Simulation summary

| formula | symmetry | case | functional | result |
|---|---|---|---|---|
| sodalite-type Mg4P6N12S | - | H_{i} | HSE | E(+/-) - E_VBM 3.96 eV; E_CBM - E(+/-) 2.39 eV |
| In8C | P2_1/c | - | r²SCAN | crystal density 6.92 g/cc; cohesive energy of the solid 2.96 eV/atom; Fermi-level density of states 0.40 per eV per atom |
| CuIr4Y2Si3 | P-4m2 | - | r²SCAN | closest Ir–Si contact distance 2.34 Å; closest Ir–Cu contact distance 2.44 Å; closest Y–Ir contact distance 3.09 Å |
| In2YTlBr6 | R3 | - | HSE | calculated minimum direct energy gap 3.65 eV; calculated energy gap including spin-orbit interaction 3.39 eV; calculated min. direct gap (incl. SOC) 3.45 eV |
| Ga2CuAsTe2 | I-4m2 | hole carriers | HSE06 + SOC | maximum PF/τ at 300 K 5.2 ×10¹⁰ W/(m K² s); maximum PF/τ at 600 K 19 ×10¹⁰ W/(m K² s); maximum PF/τ at 900 K 40 ×10¹⁰ W/(m K² s) |
| UFr4Se4 | I-42m | - | HSE | calculated band gap Eg 2.84 eV |
| Pt5Rh6Ta | Cmmm | - | r²SCAN | mean atomic volume 14.6 Å3/atom |
| C10H14Cl2CoN2O2 | P-1 | - | r²SCAN+rVV10 | rigidity modulus 9.6 GPa; Young's modulus 24.9 GPa; Poisson's ratio (μ) 0.30; crystal density 1.81 g/cc; B 20.0 GPa; Ranganathan–Ostoja-Starzewski anisotropy index 1.3 |
| Ni2YAsN | Cmcm | - | r²SCAN | closest Ni–N contact distance 1.93 Å; closest Ni–As contact distance 2.31 Å; closest Y–N contact distance 2.44 Å |
| Hf4SiC2 | P2_1/m | B_{C}, substitution level 1/8 | HSE | substitution energy 0.94 eV |
| orthorhombic NiTiSi(001) slab | Pnma | terminated by Ti over Si | r²SCAN | surface energy σ 2.84 J m⁻² |
| HfWS2Te2 | P-6m2 | - | LDA | minimum optical phonon frequency ω_min at the Γ point (imaginary modes negative) 25.89 cm-1 |